Simulation summary

crystal	symmetry	system	theory	remark	result
2L-V₂Se	-	-	r2SCAN+rVV10	this method failed a lab check: work of separation	energy per unit area required to separate the layers 0.484 J/m²
tetragonal ordered ZnSe₀.₂₅S₀.₂₅Te₀.₅	I-4	-	r2SCAN meta-GGA	-	theoretical lowest direct bandgap 1.859 eV
elpasolite Cs₂KScCl₆	-	-	HSE06 hybrid DFT	-	ion-clamped dielectric constant 2.62; refractive index n 1.62; linear birefringence 0.000; sub-bandgap reflectance 0.056; electronic contribution to the polarizability 26.4 Å³ per formula unit
tetragonal Nb₄CrSi₃	I4/mcm	-	WC	-	mean density of states in a window of roughly ±0.4 eV centred on E_F 0.651 states/eV per atom
hexagonal TaS₂	P6₃/mmc	-	r2SCAN+rVV10	-	imaginary part of the interband dielectric function at 3 eV 4.8; imaginary part of the interband dielectric function at 5 eV 8.8
orthorhombic BaPbO₃	Imma	-	r2SCAN meta-GGA	-	theoretical min. direct gap 0.29 eV; theoretical E_g^SOC 0.27 eV
tetragonal Rb₂N₃I	P4/mbm	(100) surface plane, 6.2 Å film	HSE06 hybrid DFT	-	mean nearest-neighbor separation 2.184 Å; z_max − z_min of the slab's atomic positions 4.335 Å; minimum nearest-neighbour distance 1.161 Å
rhombohedral LaRuPd₂Ga₄	R-3m	-	r2SCAN meta-GGA	-	unscreened free-electron (Drude) plasma energy 4.26 eV; minimum unscreened plasma energy over polarizations 2.36 eV; lowest plasmon energy 14.22 eV; solar energy absorption of an opaque layer 47 %; visible light transmission (VLT) through a 10 nm film 27 %; width of the hyperbolic frequency range 0.03 eV